Calculated properties

formula & symmetry & case & functional & remark & result \\
\hline
Ca-Pt-Sn compound Ca$_{2}$Pt$_{3}$Sn$_{5}$ & Pnma & - & r2SCAN meta-GGA & - & mean Bader charge (Ca) 1.39 e; mean Bader charge (Pt) -1.46 e; mean Bader charge (Sn) 0.32 e \\
Zr5Si2SbO & Cmcm & - & r2SCAN meta-GGA & - & volume 17.8 Å³ per atom \\
Pt5Cu2Ge & Pbam & - & r2SCAN meta-GGA & - & states at the Fermi level 0.65 per eV per atom \\
NaTaO2 & P63/mmc & - & DFT-LDA & - & lowest optical phonon at the zone centre (negative if imaginary) 61.78 cm⁻¹; mean electronic relative permittivity 7.336; long-wavelength refractive index (mean over directions) 2.708 \\
ZrTeO5 & C2/c & at 600 K & r2SCAN meta-GGA & - & frequency below which heat is carried in 100 nm grains (50%) 109 cm-1; frequency below which heat is carried in 100 nm grains (90%) 297 cm-1 \\
Ni-Pt compound NiPt$_{3}$ & Pmmn & - & r2SCAN meta-GGA & - & theoretical band gap 0.00 eV \\
zinc-blende SiGe & F-43m & B on Si's site next to a vacancy of Ge, an ordered alloy & HSE06 hybrid DFT & B_Si–v_Ge(-1) can rearrange into a lower defect; B_Si(-1) can rearrange into a lower defect; v_Ge(0) can rearrange into a lower defect & binding energy (positive if they attract) (B_Si(-1) + v_Ge(0) → B_Si–v_Ge(-1)) 0.14 eV \\
CuAl3P2S2 & P-4m2 & - & DFT (PBEsol) & - & lowest optical phonon at the zone centre (negative if imaginary) 71.81 cm⁻¹ \\
Fr3Lu(PO4)2 & P-3m1 & Ca on Lu's site & HSE06 hybrid DFT & further charges may be stable & transition level above valence band (0/-1) 0.61 eV; transition level below conduction band (0/-1) 5.47 eV \\
cobalt fluoride CoF$_{3}$ & C2/m & - & HSE06 hybrid DFT & - & theoretical least direct gap 4.23 eV \\
Y-Mg-Zn compound YMg$_{4}$Zn & Pmma & - & r2SCAN meta-GGA & - & mean Bader charge (Y) 1.30 e; mean Bader charge (Mg) 0.66 e; mean Bader charge (Zn) -3.63 e \\
barium dysprosium manganese oxide BaDy$_{2}$MnO$_{5}$ & Pnma & - & r2SCAN+U & - & electron density of states mass 1.9 m_e; effective density of conduction states at 300 K 6.7e+19 per cm³; distance to the next conduction band of its spin 0.51 eV; hole mass 5.4 m_e; hole density of states mass 7.6 m_e; effective density of valence states at 300 K 5.3e+20 per cm³ \\
SrAcRh & R-3m & - & rev-vdW-DF2 & - & barrier to sliding 2.43 meV/Å²; barrier to sliding, at the harder gap if there are two 2.43 meV/Å² \\
copper gold aluminum oxide CuAuAl$_{2}$O$_{4}$ & P-6m2 & - & r2SCAN meta-GGA & signs depend on the cell's orientation & Pockels coefficient (r22) -0.02 pm/V \\
MoMn2 & P63/mmc & - & r2SCAN meta-GGA & - & plasma frequency 1.73 eV; rms Fermi velocity 1.42 ×10⁵ m/s; resistivity times mean free path 25.7 ×10⁻¹⁶ Ω m²; lowest plasma frequency 1.47 eV; highest plasma frequency 2.17 eV; resistivity times mean free path along best axis 17.0 ×10⁻¹⁶ Ω m² \\
rubidium mercury zinc fluoride Rb$_{2}$HgZn$_{3}$F$_{12}$ & P2$_{1}$/m & - & HSE06 hybrid DFT & - & sizes of the largest moments within atomic spheres (Hg) 0.31 μB; sizes of the largest moments within atomic spheres (F) 0.19 μB; sizes of the largest moments within atomic spheres (Zn) 0.18 μB \\
Mg-Mn-Ru-Ga compound MgMnRu$_{4}$Ga$_{2}$ & P4/mmm & - & r2SCAN meta-GGA & - & magnetic moment 0.00 μB per atom \\
rhodium iridium sulfide Rh$_{2}$IrS$_{6}$ & C2/m & - & r2SCAN meta-GGA & - & states at the Fermi level per eV per atom of its element (Rh 4d) 0.28; states at the Fermi level per eV per atom of its element (Ir 5d) 0.22; states at the Fermi level per eV per atom of its element (S 3p) 0.20 \\
B3 AlSb & - & Ge replacing Al, 1 in 27 & r2SCAN meta-GGA & - & lattice constant a 6.184 Å; mean distance from the doped site to its 4 nearest neighbours 2.731 Å; change in volume per atom 0.298 % \\
Rh-Sn compound RhSn$_{2}$ & Fm-3m & -1% biaxial strain in the (001) plane & HSE06 hybrid DFT & - & lowest optical phonon at the zone centre (negative if imaginary) 138.7 cm⁻¹ \\
CdClF & R-3m & - & r2SCAN+rVV10 & - & formation energy -1.98 eV per atom \\
Sn$_{5}$C$_{4}$O & Immm & - & r2SCAN meta-GGA & - & density of states within about 0.2 eV of the Fermi level 0.135 states/eV per atom \\
tetragonal TmAgTe₂ & - & - & r2SCAN+rVV10 & - & electron effective mass 0.51 electron masses \\
potassium vanadium oxide K$_{3}$V$_{3}$O$_{8}$ & P-3m1 & - & r2SCAN+U & - & magnetic moment 0.00 μB per atom \\
Mn$_{2}$Ti Laves phase & - & - & r2SCAN meta-GGA & - & plasma frequency 2.03 eV; rms Fermi velocity 1.96 ×10⁵ m/s; resistivity times mean free path 25.4 ×10⁻¹⁶ Ω m²; lowest plasma frequency 1.54 eV; highest plasma frequency 2.75 eV; resistivity times mean free path along best axis 14.1 ×10⁻¹⁶ Ω m² \\
Nb-Ir-Cu compound NbIr$_{2}$Cu & P4/mmm & - & r2SCAN meta-GGA & - & lowest optical phonon at the zone centre (negative if imaginary) 82.05 cm⁻¹ \\
sodium rhenium bromide Na$_{2}$ReBr$_{6}$ & R-3 & - & r2SCAN+rVV10 shifted to the HSE06 gap & - & refractive index at long wavelengths 1.99; electronic permittivity 3.97; refractive index at 589 nm 2.09; birefringence at long wavelengths 0.010; birefringence at 589 nm 0.022; Abbe number 11 \\
Sn$_{3}$GeO$_{8}$ & Immm & - & DFT-LDA & - & theoretical smallest direct gap 0.822 eV \\
1T-TaS2 & P-3m1 & - & r2SCAN+rVV10 & - & resistivity times mean free path along worst axis 82.0 ×10⁻¹⁶ Ω m² \\
ferroelectric NbLiO$_{3}$ & - & W replacing Nb & r2SCAN with HSE06 band edges & - & zero phonon line (hole capture at charge 0) 4.24 eV; relaxation energy (hole capture at charge 0) 0.64 eV; mean phonon energy (hole capture at charge 0) 64 meV; lower bound on the Huang Rhys factor (hole capture at charge 0) 10.0; classical barrier to nonradiative capture (hole capture at charge 0) 5.11 eV; emission peak if radiative (hole capture at charge 0) 3.61 eV \\
yttrium copper phosphide YCuP & P-6m2 & - & r2SCAN meta-GGA & - & absorption of a small sphere in water (400 to 700 nm) 13 μm²/μm³; absorption of a small sphere in water (700 to 1350 nm) 4.1 μm²/μm³ \\
Y-Fe-Ga compound YFe$_{2}$Ga & Pmma & - & r2SCAN meta-GGA & - & states at the Fermi level per eV per atom of its element (Y 4d) 0.58; states at the Fermi level per eV per atom of its element (Fe 3d) 0.48; states at the Fermi level per eV per atom of its element (Ga 4s) 0.034; states at the Fermi level per eV per atom of its element (Ga 4p) 0.32 \\